First-principles data

| Crystal | Space group | Method | Remark | Net moment [μB/formula unit] |
|---|---|---|---|---|
| FeCuCl3Br | P1 | r2SCANh | - | 0.00 |
| Al3Fe4Si | P4/mmm | HSE06 | other calculations of this phase find no net moment | 1.86 |
| SiI2Br | Pnma | r2SCAN+rVV10 | - | 0.00 |
| RhMnLu2O6 | P-1 | HSE06 | - | 0.00 |
| Ni2CoRu3 | Pmmm | AM05 | another spin order may be lower | 1.37 |
| CdBaOS | P63mc | r²SCAN | - | 0.00 |
| Zr2Ni5Rh | Amm2 | r²SCAN | the magnetic order is undecided | 0.50 |
| tetragonal strontium stannate | I4/mcm | r2SCANh | - | 0.00 |
| magnesium tungstate | C2/m | PBE | - | 0.00 |
| NbHfLuO6 | Cm | r²SCAN | - | 0.00 |
| SnAg3Te3 | R-3 | HSEsol | - | 0.00 |
| In2NiO4 | I4/mmm | PBEsol | another spin order may be lower | 0.51 |
| CrLi2Na2O4 | Cmcm | r²SCAN | another spin order may be lower | 2.00 |
| Ti2Pm2O7 | Fd-3m | r²SCAN | 4f moments left out | 0.00 |
| Y4Rh3O6H2Se2S2 | P-3m1 | r2SCAN+D4 | - | 0.00 |
| GdScCu4 | Pmna | HSE06 | another spin order may be lower | 7.53 |
| MoLu2Ba3O9 | P-3m1 | r²SCAN | - | 0.00 |
| LiV4Co2B12 | Immm | r²SCAN | - | 0.00 |
| Dy3Tl2 | P4/mbm | PBE | 4f moments left out | 0.00 |
| Pd5Se4 | P21/c | r²SCAN | - | 0.00 |
| NiMnCoFe3 | P4mm | rMS-RPBEl | another spin order may be lower | 11.49 |
| NiPa2O6 | P321 | r2SCAN+U | the magnetic order is undecided | 0.67 |
| rhenium tetrabromide | Cmmm | r2SCAN+rVV10 | - | 0.00 |
| half-Heusler yttrium palladium bismuthide | F-43m | r²SCAN | - | 0.00 |
| EuSrSe2 | I41/amd | r²SCAN | - | 7.0 |
| Cd2SbVO6 | Cmc21 | PBE+U | - | 0.00 |
| maricite-type VAgMgO4 | - | PBE+U | - | 0.00 |
| Ti2MoC3 | P63/mmc | r²SCAN | - | 0.00 |
| PuFr2F6 | P-3m1 | r2SCAN+U | - | 4.00 |
| trititanium aluminide | P63/mmc | r²SCAN | - | 0.00 |
| Co7Fe | R-3m | r²SCAN | - | 15.21 |
| Al5Mo3Ti2 | Pmmm | r²SCAN | - | 0.00 |